{"compound": "Sc10SbAs7Se2", "space_group": "Pm", "method": "DFT-r2SCAN", "calculated density [g/cm³]": 4.961, "⟨dNN⟩ [Å]": 2.707, "lattice parameter a [Å]": 8.713, "length of lattice vector b [Å]": 5.522, "c [Å]": 8.723, "∠(a, c) of the conventional cell [deg]": 90.02}
{"compound": "cubic BaPtSi", "space_group": "No. 198", "method": "r2SCAN+rVV10", "calculated density [g/cm³]": 8.14, "signed distance to the hull of all other phases (positive above) [meV/atom]": -179, "atomisation energy per atom [eV/atom]": 5.44, "electronic density of states at the Fermi level N(EF) [per eV per atom]": 0.20}